DFT results

We ran DFT-PBEsol on BaRh2GaAs (space group I4mm) (+0.5% biaxial strain in the (100) plane) and found that its wavenumber of the lowest-lying optical phonon at the Brillouin zone centre (negative if imaginary) is 93.17 cm^-1.

We ran PET-OMat-S (machine-learned potential) on ordered Mg0.8Zn0.2Se0.4Te0.6 (space group R3m) and found that its wavenumber of the lowest-lying optical phonon at the Brillouin zone centre (negative if imaginary) is 26.12 cm^-1.

When SrLa2Cu (space group P4mm) is calculated with PET-OMat-S (machine-learned potential), the wavenumber of the lowest-lying optical phonon at the Brillouin zone centre (negative if imaginary) is 53.69 cm^-1.

When LiZnN (space group F-43m) (+1% uniaxial strain along [111]) is calculated with PBEsol+D3, the wavenumber of the lowest-lying optical phonon at the Brillouin zone centre (negative if imaginary) is 370.5 cm^-1.

We ran DFT-PBEsol on Na2ZnSnSTe3 (space group Cm) and found that its wavenumber of the lowest-lying optical phonon at the Brillouin zone centre (negative if imaginary) is 32.24 cm^-1.

When Fe3InSn2 (space group P6/mmm) is calculated with DFT-HSE06 (remark: not the ground state; doubtful), the wavenumber of the lowest-lying optical phonon at the Brillouin zone centre (negative if imaginary) is 63.72 cm^-1.

We ran DFT-r2SCAN on ZrRh2Li (space group P4/mmm) and found that its wavenumber of the lowest-lying optical phonon at the Brillouin zone centre (negative if imaginary) is 120.2 cm^-1.

When CsAgHfF6 (space group P312) is calculated with DFT-HSE06, the wavenumber of the lowest-lying optical phonon at the Brillouin zone centre (negative if imaginary) is 33.88 cm^-1.

We ran r2SCAN+D3(BJ) on Bi3InSe3Te3 (space group R3m) and found that its wavenumber of the lowest-lying optical phonon at the Brillouin zone centre (negative if imaginary) is 15.69 cm^-1.

When Ca2Pt5AuAl4 (space group Cmmm) is calculated with DFT-HSE06, the wavenumber of the lowest-lying optical phonon at the Brillouin zone centre (negative if imaginary) is 27.89 cm^-1.

When Sr2N2Cl (space group C2/c) (-1% biaxial strain in the (001) plane) is calculated with DFT-r2SCAN, the wavenumber of the lowest-lying optical phonon at the Brillouin zone centre (negative if imaginary) is 81.36 cm^-1.

We ran SevenNet-0 (machine-learned potential) on HfCrSi2C4 (space group P3m1) (on the lattice of HfMoSi2C4) and found that its wavenumber of the lowest-lying optical phonon at the Brillouin zone centre (negative if imaginary) is 77.00 cm^-1.